Calculated properties

ordered CoGe₀.₂₅Si₁.₇₅ (space group #215); DFT-r2SCAN; unit cell volume 152.9 Å³; number of atoms in the cell 12
hafnium titanium vanadium oxide HfTi₂VO₈ (space group #35); DFT-PBE; unit cell volume 264.9 Å³; number of formula units Z 2